DFT results

| compound | symmetry | theory | electric field gradient V_zz at V [×10²¹ V/m²] | η of the EFG at V | modulus of the vanadium nuclear quadrupole coupling e²Qq/h [MHz] | max. NQR freq. (V) [MHz] |
|---|---|---|---|---|---|---|
| Fr1 O18 P6 V1 Zn1 | P1 | r2SCAN+U | 8.04 | 0.13 | 10.1 | 2.16 |